First-principles data

tetragonal silver aluminium diselenide (AgAlSe2) (space group #115), (001) biaxial strain, ε = -3% by HSEsol => lowest photon energy hν with α ≥ 10 μm⁻¹ 3.247 eV, reflectance (589 nm) 19.84 %, optical constant n at 589 nm 2.601, 589 nm extinction coefficient 0.111, optical constant n at 193 nm 2.664, 193 nm extinction coefficient 1.612; vs experiment: unstrained AgAlSe2 (chalcopyrite, I-42d): refractive index = 2.47
rhombohedral LaPdGa2 (space group #166) by DFT-r2SCAN => ε″ (interband, 3 eV) 9.1, ε″ (interband, 5 eV) 9.5
triclinic LiC2HO2 (space group #2) by GW (G0W0 from r2SCAN) => calculated largest Eg near the Fermi energy 6.356 eV, calculated gap between the highest occupied and lowest unoccupied levels 6.356 eV
cubic ZrRuIrGa (space group #216) by GW (G0W0 from HSE06) => quasi-particle pole strength at the valence band top 0.77, quasiparticle residue at the bottom of the conduction band 0.73
CaSnB2S6 (space group R-3) by DFT-r2SCAN => B–S nearest-neighbor distance 1.81 Å, Sn–S nearest-neighbor distance 2.58 Å, Ca–S nearest-neighbor distance 2.83 Å
non-crystalline Se0.62Ge0.25Ga0.13 by r2SCAN+rVV10 (remark: a learned potential made the glass; this method failed its lab check; its conductivities tend to be low) => AF thermal conductivity at 600 K 0.186 W/mK
rhombohedral Sc3Ni8Sb (space group #160) by DFT-r2SCAN => density of states at the Fermi level 0.76 per eV per atom
hexagonal Na3Ca3InP4 (space group #186) by DFT-r2SCAN => highest polar longitudinal optical phonon frequency 348 cm-1
triclinic C18H18Cl2O (space group #2) by r2SCAN+rVV10 shifted to the HSE06 gap => photon energy hν at the 1 per micron onset of direct absorption 5.15 eV, calculated energy difference ΔE (absorption onset minus band gap) 0.04 eV, photon energy hν at the 10 per micron onset of direct absorption 5.34 eV, α at 589 nm (direct transitions only) 0.00 per μm, theoretical maximum power conversion efficiency of a 0.5 μm thick solar cell from direct absorption 0.0 %
Zn4SeS3 (space group P-43m), Zn vacancy by DFT-HSE06 (remark: further charges may be stable) => ε(2+/0) − Ev 0.49 eV, Ec − ε(2+/0) 2.57 eV, ε(0/-) − Ev 0.87 eV, Ec − ε(0/-) 2.19 eV, ε(-/2-) − Ev 1.00 eV, Ec − ε(-/2-) 2.06 eV
CuAu-ordered Ga2AsP, holes by r2SCAN + spin-orbit coupling => peak τ-scaled power factor σS²/τ at 300 K 10 ×10¹⁰ W/(m K² s), peak τ-scaled power factor σS²/τ at 600 K 35 ×10¹⁰ W/(m K² s), peak τ-scaled power factor σS²/τ at 900 K 67 ×10¹⁰ W/(m K² s)
tetragonal MnPd4PtAs (space group #123) by DFT-r2SCAN => shear modulus μ 65.0 GPa, modulus of elasticity in tension 173 GPa, Poisson ratio (ν) 0.33, ρ_calc 11.4 g cm⁻³, incompressibility K 170 GPa, universal elastic anisotropy (AU) 0.23
orthorhombic Y12Co5Sb (space group #71) by DFT-r2SCAN => fractional change in magnetic moment per fractional change in volume 2.27, incompressibility K 56.5 GPa
tetragonal dialuminum trisulfide by DFT-r2SCAN (remark: without LO-TO splitting) => highest-frequency Γ mode without LO–TO splitting 502 cm-1
orthorhombic CsIrTaO6 (space group #74) by DFT-r2SCAN => hull distance 12 meV/atom, atomisation energy per atom 5.57 eV per atom, ρ_calc 7.23 g cm⁻³, ΔEf with SOC -1.936 eV per atom
monoclinic Ag3Rh2NpS6 (space group #12) by DFT-r2SCAN => hull distance 51 meV/atom, atomisation energy per atom 4.20 eV per atom, ρ_calc 7.25 g cm⁻³, ΔEf with SOC -0.715 eV per atom
rutile tin(IV) oxide, Al_Sn-In_Sn by DFT-HSE06 (remark: Al_Sn–In_Sn(+2) can rearrange into a lower defect; the host may rearrange around Al_Sn–In_Sn(+2)) => binding energy (p-type limit, EF = Ev, > 0 is attractive) 0.85 eV
Ca2Pt2In (space group C2/c), (010) surface by DFT-r2SCAN => surface energy 0.96 J/m2
P4_2/mnm RuIn3(101)/F-43m GaAs(110) by r2SCAN+rVV10 with HSE06 band edges => valence band offset Ev(film) − Ev(substrate) 0.104 eV, conduction band offset Ec(film) − Ec(substrate) -0.643 eV
orthorhombic BaGaF5 (space group #19), Y_Ba, under the most favorable growth conditions for the defect by r2SCAN with HSE06 band edges => energy of defect formation with the Fermi level at the gap centre -0.32 eV
triclinic Sr2Ru3O10 (space group #2) by DFT-r2SCAN => Ru–O nearest-neighbor distance 1.77 Å, Sr–O nearest-neighbor distance 2.50 Å
orthorhombic calcium selenogallate (CaGa2Se4) (space group #70), Ca_Ga, Wyck. 32h, x/a = 0.08, y/b = 0.3, z/c = 0.25 by r2SCAN with HSE06 band edges (remark: further charges may be stable) => zero-phonon line (ZPL) for electron capture at q = 0 2.31 eV, reorganization energy for electron capture by the q = 0 defect 0.54 eV, average phonon energy for electron capture in charge state 0 25 meV, HR factor S, lower limit (e⁻ capture, charge state 0) 21.8, classical barrier for electron capture by multiphonon emission at a center of charge 0 1.44 eV, emission maximum assuming radiative electron capture by a center of charge 0 1.77 eV
triclinic BaSi7P10 (space group #1), Si_i, under the most favorable growth conditions for the defect by r2SCAN with HSE06 band edges (remark: further charges may be stable) => defect formation energy of the +3 charge state for EF at the valence band edge -0.14 eV, defect formation energy of the +2 charge state for EF at the valence band edge -0.35 eV, defect formation energy of the +1 charge state for EF at the valence band edge 0.92 eV, defect formation energy of the 0 charge state for EF at the valence band edge 2.27 eV
monoclinic Sr3C4Te (space group #12) by derived from diffusion Monte Carlo on cohesion (with LDA's fixed nodes) and from the RPA on formation and cohesion (on r2SCAN's orbitals) => RPA underestimate of E_coh 0.27 eV per atom